First-principles data

r2SCAN+rVV10 gives orthorhombic Bi2S2ICl (Pmm2) a ΔHf of -0.61 eV per atom.
r²SCAN predicts that Sc3ZrGe2C2 (P3m1) has a ΔHf of -0.80 eV per atom.
RPA@r2SCAN gives Mg2NCl (R-3m) a ΔHf of -1.41 eV per atom.
r²SCAN predicts that cubic BeMn3 (Fm-3m) has a ΔHf of 0.02 eV per atom.